When Ni3CdO4 in C2/m is calculated with DFT-PBEsol, the cell volume is 157.5 Å³, the number of atoms in the cell is 16 and the volume per atom is 9.846 Å³.
When NiCoZr2Sb2 in P-4m2 is calculated with DFT-HSE06, the unit cell volume (6 atoms) is 111.2 Å³.
We ran EAM (force field) on TiAl2 in Cmmm and found that its volume of the unit cell is 199.3 Å³ and its number of formula units Z is 4.
When NdAu6Si2 in P4/mmm is calculated with DFT-r2SCAN, the unit cell volume (9 atoms) is 165.5 Å³.
When Al2PtOsLa2 in Pmc21 is calculated with DFT-r2SCAN, the unit cell volume (12 atoms) is 256.2 Å³ and the volume per atom is 21.35 Å³.
When Au2Lu in P6/mmm is calculated with DFT-r2SCAN, the unit cell volume (Z = 1) is 61.55 Å³.
We ran DFT-r2SCAN on NiCoZr2 in Amm2 and found that its volume of the unit cell is 131.1 Å³, its number of formula units Z is 2 and its volume per atom is 16.39 Å³.
We ran vdW-DF-cx on Al4NbZr in P6/mmm and found that its unit cell volume (Z = 1) is 103.1 Å³.
When Sn3Pb2O8 in C2/m is calculated with DFT-PBEsol, the volume of the unit cell (26 atoms) is 402.5 Å³ and the volume per atom is 15.48 Å³.
We ran r2SCAN+D4 on scandium triiodide in R-3 and found that its conventional cell volume (hexagonal axes) is 932.6 Å³, its number of formula units Z is 6 and its volume per atom is 38.86 Å³.
We ran DFT-PBE on Al3Co2Mn3 in P-6m2 and found that its unit-cell volume is 108.6 Å³, its number of formula units Z is 1 and its volume per atom is 13.57 Å³.
When marcasite-type osmium diphosphide is calculated with r2SCAN+rVV10, the cell volume V is 88.20 Å³, the number of formula units Z is 2 and the volume per atom is 14.70 Å³.
When CuAg7 in Cmmm is calculated with DFT-r2SCAN, the unit-cell volume is 265.6 Å³, the number of formula units Z is 2 and the volume per atom is 16.60 Å³.
When LaGe3N5 in P21/c is calculated with DFT-r2SCAN, the cell volume V (36 atoms) is 486.7 Å³.
We ran DFT-HSE06 on SnIn3Ag12 in P4/mmm and found that its unit cell volume is 301.0 Å³, its number of formula units Z is 1 and its volume per atom is 18.81 Å³.
We ran MS2 on antimony(III) fluoride in Cmcm and found that its cell volume (Z = 4) is 237.2 Å³ and its volume per atom is 14.82 Å³.
When SnCuF6 in I4/m is calculated with SevenNet-l3i5 (machine-learned potential), the unit cell volume is 251.5 Å³ and the number of atoms in the cell is 16.
When In3Ga4N7 in R3m is calculated with DFT-PBEsol, the unit cell volume (hexagonal axes, 42 atoms) is 451.2 Å³.
We ran PET-MAD-S 1.6 (machine-learned potential) on VAg2PO6 in C2/m and found that its unit cell volume is 490.1 Å³ and its number of atoms in the cell is 40.
We ran DFT-r2SCAN on Ir4Mn in I4/m and found that its unit cell volume is 140.1 Å³ and its number of atoms in the cell is 10.
We ran r2SCAN+rVV10 on Y4N2Te3 in P21/c and found that its unit-cell volume (36 atoms) is 929.5 Å³.
We ran MACE-MPA-0 (machine-learned potential) on ZnPtZr4 in C2/m and found that its conventional cell volume (Z = 2) is 242.0 Å³.
When Sc3C2Ge in P63/mmc is calculated with DFT-r2SCAN, the cell volume (Z = 2) is 186.6 Å³.
When chalcopyrite CuBSe2 is calculated with PET-MAD-S 1.6 (machine-learned potential), the unit cell volume is 270.7 Å³, the number of formula units Z is 4 and the volume per atom is 16.92 Å³.